Calculations on holes in the valence band of GaIY (P3̄m1) with HSE06 + SOC yield a 600 K Seebeck coefficient when doped to 1e+18 carriers per cubic centimeter of -78 μV/K, a 600 K Seebeck coefficient when doped to 1e+19 carriers per cubic centimeter of -78 μV/K, a 600 K Seebeck coefficient when doped to 1e+20 carriers per cubic centimeter of -72 μV/K and a 600 K Seebeck coefficient when doped to 1e+21 carriers per cubic centimeter of 31 μV/K.